{"compound": "B2C2Yb", "space_group": "P4/mbm", "method": "r²SCAN", "volume of the unit cell [Å³]": 101.6, "number of formula units Z": 2}
{"compound": "CdS2SeZn2", "space_group": "Cmc21", "method": "HSE06", "unit cell volume (24 atoms) [Å³]": 543.7, "volume per atom [Å³]": 22.65}
{"compound": "S2SeTeZn4", "space_group": "Ama2", "method": "r²SCAN", "unit cell volume (32 atoms) [Å³]": 719.6, "volume per atom [Å³]": 22.49}
{"compound": "Hg2PbSe5Zn2", "space_group": "I-4m2", "method": "mBEEF", "unit cell volume (Z = 2) [Å³]": 571.4}
{"compound": "Ge3As4", "space_group": "P63/m", "method": "PET-OMAD-S (machine-learned potential)", "volume of the conventional unit cell [Å³]": 364.6, "number of formula units Z": 2}
{"compound": "GePdPtSi", "space_group": "Pm", "method": "PET-MAD-S 1.6 (machine-learned potential)", "unit cell volume (8 atoms) [Å³]": 124.9}
{"compound": "monoclinic FeO4P", "method": "PBE+U", "unit cell volume (24 atoms) [Å³]": 345.8, "volume per atom [Å³]": 14.41}
{"compound": "Fe2HgY3", "space_group": "P4/mmm", "method": "r²SCAN", "remark": "not the ground state; doubtful: it relaxed to a cell whose proportions differ from the given one's by over 8%", "volume of the conventional unit cell (6 atoms) [Å³]": 136.1}
{"compound": "AsITe", "space_group": "C2/m", "method": "vdW-DF", "volume of the unit cell [Å³]": 445.4, "number of atoms in the cell": 12}
{"compound": "AgGaHg2Se4", "space_group": "I-42m", "method": "HSE06", "unit cell volume (16 atoms) [Å³]": 436.2, "volume per atom [Å³]": 27.26}
{"compound": "CrNd2O6Sb", "space_group": "I4mm", "method": "PBE+U", "cell volume V [Å³]": 301.0, "number of formula units Z": 2}
{"compound": "RbNpVBr6", "space_group": "P-31c", "method": "r2SCAN+U", "volume of the unit cell (18 atoms) [Å³]": 684.7, "volume per atom [Å³]": 38.04}
{"compound": "BaBi2", "space_group": "Cmcm", "method": "r²SCAN", "unit cell volume [Å³]": 454.0, "number of formula units Z": 4}
{"compound": "AsC3Sc5", "space_group": "Cmcm", "method": "r²SCAN", "volume of the unit cell (Z = 16) [Å³]": 2231}
{"compound": "Cd2Se3Sn2Te", "space_group": "Pm", "method": "SevenNet-l3i5 (machine-learned potential)", "remark": "doubtful: it relaxed to a cell whose proportions differ from the given one's by over 8%", "cell volume V [Å³]": 271.6, "number of formula units Z": 1}
{"compound": "TlLa4AlTiTa4O20", "space_group": "P21", "method": "r²SCAN", "cell volume V [Å³]": 820.9, "number of atoms in the cell": 62, "volume per atom [Å³]": 13.24}